| Compound | Symmetry | Theory | Result |
|---|---|---|---|
| η-Cu2In | P63/mmc | r2SCAN | cell volume V 89.22 Å³; number of formula units Z 2 |
| Be2Ga5P5Se2 | Pmn2_1 | HSE06 | unit cell volume (Z = 2) 546.6 Å³; volume per atom 19.52 Å³ |
| Cs2NiF6 | Fm-3m | r2SCAN+U | unit cell volume (Z = 4) 703.4 Å³; volume per atom 19.54 Å³ |
| Ca4PBr5 | C2/m | MACE-MPA-0 (machine-learned potential) | conventional cell volume 638.6 Å³; number of atoms in the cell 20; volume per atom 31.93 Å³ |